First-principles data

According to r²SCAN, CmFePO (P4/nmm) has a Fe-site Vzz of 2.51 ×10²¹ V/m², a P-site Vzz of -0.77 ×10²¹ V/m², an O-site Vzz of 1.19 ×10²¹ V/m² and a (Vxx − Vyy)/Vzz at the O site of 0.60.
At the r²SCAN level, Mn4PdS8 (C2/m) shows a heat of formation of -0.75 eV atom⁻¹.
According to HSEsol, Eu2Rh4AsP3 (Amm2) has a volume per atom of 16.0 Å3/atom.
According to r²SCAN+rVV10, BaYbCdSbP (Cmc2_1) has a minimum Cd–P interatomic distance of 2.73 Å, a minimum Cd–Sb interatomic distance of 2.79 Å, a minimum Yb–P interatomic distance of 2.97 Å and a minimum Ba–P interatomic distance of 3.37 Å.
At the HSE level, PtP2O7 (P-1) shows a computed bandgap energy of 3.34 eV.
According to r²SCAN+U, Li8FeO6 (P-1) has a Fe-site Vzz of 1.50 ×10²¹ V/m² and a (Vxx − Vyy)/Vzz at the Fe site of 0.24.
According to r²SCAN, AgZn2Al (R3m) has an elastic stiffness C11 of 116 GPa, an elastic stiffness C12 of 94.5 GPa, an elastic stiffness C13 of 59.2 GPa, an elastic stiffness C33 of 200 GPa, an elastic stiffness C44 of 33.2 GPa and an elastic stiffness C14 of -3.6 GPa.
According to r²SCAN, Sr2Zn4GaSi3 (P-4m2) has a minimum Zn–Si interatomic distance of 2.46 Å, a minimum Zn–Ga interatomic distance of 2.57 Å and a minimum Sr–Si interatomic distance of 3.24 Å.
At the r²SCAN+U level, hexagonal CoO (at 300 kelvin) shows a 50% quantile of the κL-weighted phonon frequency distribution of 85 cm^-1 and a 90% quantile of the κL-weighted phonon frequency distribution of 153 cm^-1.
According to r²SCAN, YZr3Ru4 (R-3m) has a Fermi-level DOS projected onto Y 4d orbitals (per eV per Y atom) of 0.15, a Fermi-level DOS projected onto Zr 4d orbitals (per eV per Zr atom) of 0.21 and a Fermi-level DOS projected onto Ru 4d orbitals (per eV per Ru atom) of 0.19.
According to r²SCAN, Cu2O (P2_1/m) has a Cu 3d orbital occupancy per atom of 9.6, a mean energy of the filled copper 3d states measured from the Fermi level of -2.53 eV, an O 2p orbital occupancy per atom of 5.2 and a mean energy of the filled oxygen 2p states measured from the Fermi level of -5.96 eV.
At the r²SCAN+U level, CsNiInF6 (Imma) shows a volume per atom of 17.0 Å3/atom.
At the r²SCAN level, HfV2 (I4/mmm) shows a V spin moment magnitude (with SOC) of 1.97 μB.
At the HSE06 + spin-orbit coupling level, the junction between CdSe and Ga0.1875Al0.8125Sb, pseudomorphic on GaSb(110) (remark: this method failed a lab check: barrier for electrons) shows a conduction band offset of Ga0.1875Al0.8125Sb with respect to CdSe of 1.259 eV.
At the GGA-PBEsol level, CaRhC (P4_2/mmc) shows a volume per atom of 16.2 Å3/atom.
At the r²SCAN level, MgB2S4 (P21/c) shows an electron density-of-states effective mass of 2.8 m_e, a conduction-band effective DOS at 300 K of 1.2e+20 cm⁻³, an E_CB2 − E_CB1 of 0.00 eV, an effective hole mass of 1.5 m_e, a valence-band density-of-states effective mass of 2.7 m_e and a NV (300 K) of 1.1e+20 cm⁻³.
According to r²SCAN, Zr4ON3F5 (P21/c) has an electron density-of-states effective mass of 1.2 m_e, a conduction-band effective DOS at 300 K of 3.4e+19 cm⁻³, an E_CB2 − E_CB1 of 0.00 eV, an effective hole mass of 1.4 m_e, a valence-band density-of-states effective mass of 2.5 m_e and a NV (300 K) of 9.8e+19 cm⁻³.
According to r²SCAN+rVV10, C10H20O2 (P21) has a volume per atom of 7.7 Å3/atom.
According to HSE12, a film, in (110) orientation, of HfFeRhAl (roughly 9 Å in thickness, outermost Al sites occupied by Ga) has a DOS near EF (about ±0.2 eV) of 0.210 states/eV per atom, a spin polarization near the Fermi level of 39.35 % and a largest local magnetic moment (spin contribution) of 2.663 μB.
At the Boltzmann transport at a constant relaxation time (r²SCAN's bands fitted to HSE06's, with spin-orbit coupling) level, Sr4Cu2O7 (P21/c) (temperature: 300, bands: hse06, doping: 20) shows a constant-relaxation-time thermoelectric power for 10²⁰ holes/cm³ at 300 K of 218 μV/K, a conductivity effective mass at a hole concentration of 10²⁰ cm⁻³ and 300 K of 1.91 m_e, a complexity factor Nv*K* at a hole doping level of 10²⁰ cm⁻³ and T = 300 K of 1.4, a peak thermoelectric power factor (PF) for holes at 300 K with a constant relaxation time of 10 fs of 7.5 μW/(cm K²), a maximum p-type power factor along the best axis at 300 K (τ = 10 fs) of 14.4 μW/(cm K²) and a p-type power factor anisotropy at 300 K (best-axis peak over worst-axis value at the same doping) of 5.4.
At the r²SCAN level, NiPt3Si4 (P2_1/m) shows a shear modulus of elasticity of 84 GPa and a tensile modulus of 219 GPa.
According to r²SCAN, Ba3Sn2O7 (I4/mmm) has a vibrational free energy F_vib at T = 50 K of 51 meV atom⁻¹, a vibrational free energy F_vib at T = 100 K of 49 meV atom⁻¹, a vibrational free energy F_vib at T = 200 K of 35 meV atom⁻¹, a vibrational free energy F_vib at T = 298 K of 13 meV atom⁻¹, a vibrational free energy F_vib at T = 600 K of -93 meV atom⁻¹ and a vibrational free energy F_vib at T = 1000 K of -291 meV atom⁻¹.
According to GGA-PBEsol, YTaCo4B4 (P4/mmm) has a K0 of 201 GPa.
According to r²SCAN with HSE06 band edges, interstitial Mg in Mg3ZnO4 (P-43m) (remark: further charges may be stable) has an unpaired electron number in the q = +2 state of 0.00 and an unpaired electron number in the q = +1 state of 1.